When monoclinic Ga7AlAs6Sb2 [Pm, no. 6] is calculated with GFN1-xTB (tight binding), the volume of the unit cell is 398.5 Å³ and the number of formula units Z is 1.
We ran DFT-HSE06 on Ta2Co3Ni3Al4 [I4/mmm] and found that its volume of the conventional unit cell (Z = 2) is 292.7 Å³.
When monoclinic CaNiScO4 [P2_1/c, no. 14] is calculated with r²SCAN+U, the volume of the conventional unit cell (28 atoms) is 303.2 Å³.
When orthorhombic BiSn2Te4 [Fdd2, no. 43] is calculated with r²SCAN+rVV10, the cell volume is 1926 Å³, the number of atoms in the cell is 56 and the volume per atom is 34.40 Å³.